* SrZrAg2 (P4/mmm): vdW-DF2 unit cell volume (Z = 1) 104.6 Å³
* scheelite-type rubidium pertechnetate: GGA-PBEsol unit cell volume 443.8 Å³, number of atoms in the cell 24
* orthorhombic Ti₃Mo (Cmmm): EAM (force field) unit cell volume (16 atoms) 273.3 Å³
* cubic strontium zirconium trioxide (Pm3̄m): SevenNet-0 (machine-learned potential) unit cell volume (5 atoms) 73.96 Å³, volume per atom 14.79 Å³
* triclinic Na₂Fe₃O₆ (P1̄): r²SCAN+U+rVV10 unit cell volume 125.1 Å³, number of formula units Z 1
* cubic MgPt (P2₁3): r²SCAN unit cell volume 128.0 Å³, number of atoms in the cell 8, volume per atom 15.99 Å³
* orthorhombic In₂BiSbS₆ (Pmn2₁): r²SCAN unit cell volume 492.1 Å³, number of atoms in the cell 20
* Li6PdV2F18 (C2): PBE+U unit cell volume (Z = 2) 617.2 Å³, volume per atom 11.43 Å³
* orthorhombic CoRhAs₂ (Pmn2₁): HSE unit cell volume (8 atoms) 113.2 Å³
* cubic MgFePdPt (F4̄3m): r²SCAN unit cell volume 235.8 Å³, number of atoms in the cell 16
* rhombohedral B₃AsO₆ (R3): r²SCAN+rVV10 unit cell volume (hexagonal axes, 30 atoms) 333.6 Å³
* monoclinic titanium trisulphide (P2₁/m): CHGNet 0.3.0+D3(BJ) (machine-learned potential) unit cell volume (8 atoms) 141.7 Å³
* monoclinic FeCo₄Al (C2/m): r²SCAN unit cell volume (12 atoms) 136.7 Å³, volume per atom 11.39 Å³
* monoclinic Zr₂V₂C₃ (C2/m): r²SCAN unit cell volume (14 atoms) 173.9 Å³
* wurtzite zinc monoxide: HSE unit cell volume (Z = 2) 47.76 Å³, volume per atom 11.94 Å³
* cubic Hg₃CdTe₄ (P4̄3m): r²SCAN unit cell volume 283.5 Å³, number of formula units Z 1, volume per atom 35.44 Å³
* cubic LiAgO (F4̄3m): MACE-MPA-0 (machine-learned potential) unit cell volume 162.2 Å³, number of atoms in the cell 12, volume per atom 13.52 Å³
* triclinic BaPd(IO₃)₄ (P1): r²SCAN0 unit cell volume 300.8 Å³, number of formula units Z 1
* monoclinic La₂Rh₂Au₃ (C2/m): r²SCAN unit cell volume 296.7 Å³, number of atoms in the cell 14
* Ca2ZnAs2 (I4/mmm): PET-OMat-S (machine-learned potential) unit cell volume (Z = 2) 285.2 Å³
* rhombohedral Ca₂MgAl₃ (R3̄m): BLYP unit cell volume (hexagonal axes, Z = 3) 425.3 Å³
* K (Fm-3m): DFT-LDA unit cell volume (4 atoms) 250.9 Å³
* orthorhombic CoRh₄Pt₅ (Pmmm): r²SCAN unit cell volume (Z = 1) 143.5 Å³
* orthorhombic InGa₂N₃ (Cmc2₁): r²SCAN+rVV10 unit cell volume 300.5 Å³, number of atoms in the cell 24